Calculated properties

At the PET-OMat (a learned potential that was trained on PBE), at its own relaxed structure and not DFT's level, HoPt3 (Pm-3m, #221) shows a cell volume of 69.24 Å³ and a number of formula units Z of 1. At the PET-OMAD-S (machine-learned potential) level, Al5InGa2N8 (Cm) shows a conventional cell volume of 360.6 Å³ and a number of formula units Z of 2. According to r2SCAN, FeNiSi (P63/mmc, #194) has a unit cell volume of 66.96 Å³, a number of atoms in the cell of 6 and a volume per atom of 11.16 Å³. At the MACE-MPA-0 (machine-learned potential) level, Cu2InGaS4 (I-4, #82) shows a cell volume V of 328.5 Å³ and a number of formula units Z of 2. According to r2SCAN+rVV10, MgPt2Zn3 (P6/mmm, #191) has a unit cell volume of 95.94 Å³, a number of atoms in the cell of 6 and a volume per atom of 15.99 Å³. According to r2SCAN, BaZnGa (P-6m2, #187) has a unit cell volume (Z = 1) of 85.95 Å³ and a volume per atom of 28.65 Å³. At the PBEsol level, Co4Pd4Ni (I4/mmm, #139) shows a volume of the unit cell of 224.5 Å³ and a number of atoms in the cell of 18. According to EAM (force field), Ni3Fe (P63/mmc, #194) has a volume of the unit cell (8 atoms) of 89.54 Å³.